DFT results

NiCoBaP2 (I-4m2, no. 119) by r2SCAN+rVV10 => conventional cell volume 178.4 Å³, number of atoms in the cell 10
mercuric oxide (HgO) (P3_112, no. 151) by r2SCAN+D4 => conventional cell volume (Z = 3) 102.7 Å³
WZr6 (R-3, no. 148) by r²SCAN => conventional cell volume (hexagonal axes, Z = 3) 462.0 Å³, volume per atom 22.00 Å³
ZnMgO2 (P3m1, no. 156) by AM05 => conventional cell volume 47.68 Å³, number of atoms in the cell 4, volume per atom 11.92 Å³
Fe2WV3 (P4/mmm, no. 123) by r²SCAN => conventional cell volume (Z = 1) 80.04 Å³, volume per atom 13.34 Å³
ZrTiTe4 (C2/m) by PBE+D3(BJ) => conventional cell volume (12 atoms) 321.9 Å³, volume per atom 26.83 Å³
rhombohedral perovskite AlBiO3 by r2SCAN+D4 => conventional cell volume (hexagonal axes) 330.3 Å³, number of formula units Z 6
MoNb3N4 (P-6m2, no. 187) by r²SCAN => conventional cell volume 85.20 Å³, number of atoms in the cell 8
BiAg3Te4 (C2/m, no. 12) by GGA-PBEsol => conventional cell volume (16 atoms) 421.9 Å³
SnCd5S4Se2 (P-3m1, no. 164) by r2SCAN+SOC => conventional cell volume (Z = 1) 262.0 Å³, volume per atom 21.84 Å³
Rh5AgIn4 (P4/mmm) by r2SCAN+rVV10 => conventional cell volume 160.7 Å³, number of formula units Z 1
Rb2K4O (I4/mmm) by r²SCAN => conventional cell volume 839.0 Å³, number of formula units Z 2, volume per atom 59.93 Å³